First-principles data

| formula | space group | case | method | result |
|---|---|---|---|---|
| Ag2 As1 Ba2 P1 | P-6m2, hexagonal | 300 K | r2SCAN+rVV10 | cubic force at classical thermal amplitudes (% of harmonic) 21; percent 4-phonon contribution to τ⁻¹ of heat-carrying phonons 11; 100 × κC/(κP + κC) 3 |
| N2 S2 Se1 Y4 | C2/m, monoclinic | 300 K | DFT-r2SCAN | cubic force at classical thermal amplitudes (% of harmonic) 15; percent 4-phonon contribution to τ⁻¹ of heat-carrying phonons 10; 100 × κC/(κP + κC) 2 |
| IrWO6 | P21/c | at 300 K | DFT-r2SCAN | cubic force at classical thermal amplitudes (% of harmonic) 14; percent 4-phonon contribution to τ⁻¹ of heat-carrying phonons 7; 100 × κC/(κP + κC) 5 |
| Ba2 O6 Pd1 Zr1 | Fm-3m, cubic | 300 K | DFT-r2SCAN | cubic force at classical thermal amplitudes (% of harmonic) 15; percent 4-phonon contribution to τ⁻¹ of heat-carrying phonons 6; 100 × κC/(κP + κC) 4 |
| Ba1 Cu1 Gd1 Te3 | Cmcm, orthorhombic | 300 K | r2SCAN+rVV10 | cubic force at classical thermal amplitudes (% of harmonic) 21; percent 4-phonon contribution to τ⁻¹ of heat-carrying phonons 13; 100 × κC/(κP + κC) 9 |
| Ba7Ge(BO3)6 | R-3 | at 600 K | DFT-r2SCAN | cubic force at classical thermal amplitudes (% of harmonic) 20; percent 4-phonon contribution to τ⁻¹ of heat-carrying phonons 20; 100 × κC/(κP + κC) 53 |
| YGaIrO6 | P-31c | at 300 K | DFT-r2SCAN | cubic force at classical thermal amplitudes (% of harmonic) 15; percent 4-phonon contribution to τ⁻¹ of heat-carrying phonons 3; 100 × κC/(κP + κC) 4 |
| Al1 F6 Ga1 | R-3, rhombohedral | 600 K | DFT-r2SCAN | cubic force at classical thermal amplitudes (% of harmonic) 22; percent 4-phonon contribution to τ⁻¹ of heat-carrying phonons 12; 100 × κC/(κP + κC) 10 |
| Eu3(BO3)2 | C2/c | at 600 K | DFT-r2SCAN | cubic force at classical thermal amplitudes (% of harmonic) 21; percent 4-phonon contribution to τ⁻¹ of heat-carrying phonons 17; 100 × κC/(κP + κC) 25 |
| KGdPdO3 | C2/m | at 300 K | DFT-r2SCAN | cubic force at classical thermal amplitudes (% of harmonic) 18; percent 4-phonon contribution to τ⁻¹ of heat-carrying phonons 10; 100 × κC/(κP + κC) 9 |
| Al1 Ge1 Te3 | P-31m, trigonal | 300 K | r2SCAN+rVV10 | cubic force at classical thermal amplitudes (% of harmonic) 18; percent 4-phonon contribution to τ⁻¹ of heat-carrying phonons 5; 100 × κC/(κP + κC) 4 |
| Ba2 Ga1 Li1 S4 | P21/m, monoclinic | 300 K | r2SCAN+rVV10 | cubic force at classical thermal amplitudes (% of harmonic) 21; percent 4-phonon contribution to τ⁻¹ of heat-carrying phonons 28; 100 × κC/(κP + κC) 18 |
| Cd2Sn2SbP3 | C2 | at 600 K | r2SCAN+rVV10 | cubic force at classical thermal amplitudes (% of harmonic) 26; percent 4-phonon contribution to τ⁻¹ of heat-carrying phonons 26; 100 × κC/(κP + κC) 2 |
| LaSbO4 | P21/c | at 300 K | DFT-r2SCAN | cubic force at classical thermal amplitudes (% of harmonic) 14; percent 4-phonon contribution to τ⁻¹ of heat-carrying phonons 7; 100 × κC/(κP + κC) 11 |
| ZnCl2 | P42/nmc | at 300 K | r2SCAN+rVV10 | cubic force at classical thermal amplitudes (% of harmonic) 24; percent 4-phonon contribution to τ⁻¹ of heat-carrying phonons 31; 100 × κC/(κP + κC) 4 |
| TlFeBr3 | Pnma | at 300 K | r2SCAN+U+rVV10 | cubic force at classical thermal amplitudes (% of harmonic) 24; percent 4-phonon contribution to τ⁻¹ of heat-carrying phonons 15; 100 × κC/(κP + κC) 24 |
| Fe2GeO4 | I41/a | at 300 K | r2SCAN+U | cubic force at classical thermal amplitudes (% of harmonic) 18 |
| half-Heusler LiAlGe | - | 600 K | DFT-r2SCAN | cubic force at classical thermal amplitudes (% of harmonic) 27; percent 4-phonon contribution to τ⁻¹ of heat-carrying phonons 9; 100 × κC/(κP + κC) 2 |
| B2 Cr2 Ni1 | Immm, orthorhombic | 300 K | DFT-r2SCAN | cubic force at classical thermal amplitudes (% of harmonic) 13; percent 4-phonon contribution to τ⁻¹ of heat-carrying phonons 3; 100 × κC/(κP + κC) 0.00 |
| Ba1 Pt2 S4 | P21/m, monoclinic | 300 K | DFT-r2SCAN | cubic force at classical thermal amplitudes (% of harmonic) 16; percent 4-phonon contribution to τ⁻¹ of heat-carrying phonons 10; 100 × κC/(κP + κC) 4 |
| CaNiPt3O8 | R-3m | at 600 K | r2SCAN+U | cubic force at classical thermal amplitudes (% of harmonic) 19; percent 4-phonon contribution to τ⁻¹ of heat-carrying phonons 9; 100 × κC/(κP + κC) 4 |
| O4 Sr1 Tl2 | Pnma, orthorhombic | 300 K | DFT-r2SCAN | cubic force at classical thermal amplitudes (% of harmonic) 19; percent 4-phonon contribution to τ⁻¹ of heat-carrying phonons 8; 100 × κC/(κP + κC) 18 |
| Li2AgSbS4 | I-4 | at 300 K | DFT-r2SCAN | cubic force at classical thermal amplitudes (% of harmonic) 22; percent 4-phonon contribution to τ⁻¹ of heat-carrying phonons 21; 100 × κC/(κP + κC) 8 |
| Ba3 Ge1 Mg1 N4 | Pnna, orthorhombic | 600 K | DFT-r2SCAN | cubic force at classical thermal amplitudes (% of harmonic) 24; percent 4-phonon contribution to τ⁻¹ of heat-carrying phonons 10; 100 × κC/(κP + κC) 31 |
| Co1 O24 P6 Ti4 | R-3, rhombohedral | 300 K | r2SCAN+U | cubic force at classical thermal amplitudes (% of harmonic) 13; percent 4-phonon contribution to τ⁻¹ of heat-carrying phonons 16; 100 × κC/(κP + κC) 27 |
| Ag1 Al4 Ga1 S8 | P-42m, tetragonal | 600 K | DFT-r2SCAN | cubic force at classical thermal amplitudes (% of harmonic) 25; percent 4-phonon contribution to τ⁻¹ of heat-carrying phonons 26; 100 × κC/(κP + κC) 17 |
| Ba3 Hf2 O7 | I4/mmm, tetragonal | 300 K | DFT-r2SCAN | cubic force at classical thermal amplitudes (% of harmonic) 14; percent 4-phonon contribution to τ⁻¹ of heat-carrying phonons 16; 100 × κC/(κP + κC) 9 |
| K1 Mg1 Sb1 | P4/nmm, tetragonal | 600 K | r2SCAN+rVV10 | cubic force at classical thermal amplitudes (% of harmonic) 29; percent 4-phonon contribution to τ⁻¹ of heat-carrying phonons 17; 100 × κC/(κP + κC) 5 |
| potassium trichlorocadmate | Pnma, orthorhombic | 300 K | r2SCAN+rVV10 | cubic force at classical thermal amplitudes (% of harmonic) 27; percent 4-phonon contribution to τ⁻¹ of heat-carrying phonons 12; 100 × κC/(κP + κC) 26 |
| Al2(SeO4)3 | R-3 | at 600 K | DFT-r2SCAN | cubic force at classical thermal amplitudes (% of harmonic) 21; percent 4-phonon contribution to τ⁻¹ of heat-carrying phonons 29; 100 × κC/(κP + κC) 56 |
| MgSb2F12 | P-1 | at 300 K | r2SCAN+rVV10 | cubic force at classical thermal amplitudes (% of harmonic) 17; percent 4-phonon contribution to τ⁻¹ of heat-carrying phonons 18; 100 × κC/(κP + κC) 17 |
| Al1 Cu1 Ga1 O4 | P4122, tetragonal | 600 K | DFT-r2SCAN | cubic force at classical thermal amplitudes (% of harmonic) 21; percent 4-phonon contribution to τ⁻¹ of heat-carrying phonons 7; 100 × κC/(κP + κC) 13 |